Calculated properties

Calculations on cubic W<sub>6</sub>PtAg [Pm-3, No. 200] with DFT (r2SCAN) yield a density of states within about 0.2 eV of the Fermi level of 0.864 states/eV per atom.
Calculations on tetragonal BaIr<sub>2</sub>Sb<sub>2</sub> [I4/mmm, No. 139] with rev-vdW-DF2 yield a density of states within about 0.2 eV of the Fermi level of 0.549 states/eV per atom.
With DFT (PBEsol), we obtain for tetragonal CsN<sub>2</sub> [I4/mmm, No. 139] (in the CsO<sub>2</sub> lattice) a density of states within about 0.2 eV of the Fermi level of 0.559 states/eV per atom, a mean Fermi velocity of 4.315 10⁵ m/s, a Drude plasma energy (mean over directions) of 3.815 eV, a Drude plasma energy (in the basal plane) of 3.379 eV, a Drude plasma energy (along c) of 4.563 eV and a resistivity times mean free path, ρλ (mean over directions) of 16.73 10⁻¹⁶ Ω m².
With DFT (r2SCAN), we obtain for Nb7Mo [I4/mmm] a density of states within about 0.2 eV of the Fermi level of 1.255 states/eV per atom.
Calculations on Hf5Mn4Cu [P4/mmm] with DFT (PBEsol) yield a density of states within about 0.2 eV of the Fermi level of 1.067 states/eV per atom, a spin polarisation near the Fermi level of -34.29 %, a largest spin moment on one atom of 0.868 μB, a magnetocrystalline anisotropy (positive for an easy axis) of -0.032 meV/atom, a magnetocrystalline anisotropy per volume (positive for an easy axis) of -0.331 MJ/m³ and an orbital moment of the most magnetic element of 0.002 μB.
With hybrid DFT (HSE06), we obtain for tetragonal CaNi<sub>2</sub>Sb<sub>2</sub> [P4/nmm, No. 129] a density of states within about 0.2 eV of the Fermi level of 0.376 states/eV per atom.
With DFT (r2SCAN), we obtain for the (110) surface plane of orthorhombic HfFeB<sub>4</sub> [Cmmm, No. 65] (11.1 Å thick film) a density of states within about 0.2 eV of the Fermi level of 0.430 states/eV per atom.
With DFT (r2SCAN), we obtain for Sc6CuGa2 [P-62m] (remark: doubtful: the average over energy may be far from the value at the Fermi level itself, and can even change the other way) a density of states within about 0.2 eV of the Fermi level of 1.366 states/eV per atom.
Calculations on a sheet of rhombohedral Hf<sub>2</sub>TiTe<sub>6</sub> [R-3, No. 148] (number of layers: 1) with DFT (PBEsol) (remark: doubtful: the k-mesh, or the interpolation on it, may be too coarse) yield a density of states within about 0.2 eV of the Fermi level of 0.430 states/eV per atom.
Calculations on trigonal SnPt<sub>2</sub>Se<sub>6</sub> [P-3m1, No. 164] (external pressure of 8 GPa) with rVV10 yield a density of states within about 0.2 eV of the Fermi level of 0.281 states/eV per atom.
With r2SCAN+rVV10, we obtain for trigonal Sn<sub>3</sub>SSe<sub>3</sub>Te<sub>2</sub> [P3m1, No. 156] a density of states within about 0.2 eV of the Fermi level of 0.210 states/eV per atom.
With DFT (r2SCAN), we obtain for stannite-type Cu<sub>2</sub>MnSnSe<sub>4</sub> (+2% isotropic strain within the (001) plane) a density of states within about 0.2 eV of the Fermi level of 0.042 states/eV per atom, a spin polarisation near the Fermi level of 57.16 %, a largest spin moment on one atom of 4.423 μB, an energy relative to the unstrained cell of 3.755 meV/atom and a mean in-plane stress, positive in tension of 1.262 GPa.
With DFT (r2SCAN), we obtain for orthorhombic MoWAl [Cmcm, No. 63] a density of states within about 0.2 eV of the Fermi level of 0.512 states/eV per atom, a Drude plasma energy (mean over directions) of 5.626 eV and a resistivity times mean free path, ρλ (mean over directions) of 10.31 10⁻¹⁶ Ω m².
With DFT (r2SCAN), we obtain for cubic BaSrAuAg [F-43m, No. 216] a density of states within about 0.2 eV of the Fermi level of 0.714 states/eV per atom, a mean Fermi velocity of 5.261 10⁵ m/s, a Drude plasma energy (mean over directions) of 4.486 eV and a resistivity times mean free path, ρλ (mean over directions) of 14.17 10⁻¹⁶ Ω m².
Calculations on rhombohedral LuNiF<sub>6</sub> [R-3, No. 148] with PBEsol+SOC yield a density of states within about 0.2 eV of the Fermi level of 0.505 states/eV per atom, a largest spin moment on one atom of 0.825 μB and a largest orbital moment on one atom, in size of 0.053 μB.
With DFT (r2SCAN), we obtain for tetragonal TaAgPtPd [I-4m2, No. 119] (in the TaRhPtPd lattice) a density of states within about 0.2 eV of the Fermi level of 0.879 states/eV per atom, a mean Fermi velocity of 2.447 10⁵ m/s, a Drude plasma energy (mean over directions) of 3.918 eV, a Drude plasma energy (in the basal plane) of 4.348 eV, a Drude plasma energy (along c) of 2.869 eV and a resistivity times mean free path, ρλ (mean over directions) of 10.48 10⁻¹⁶ Ω m².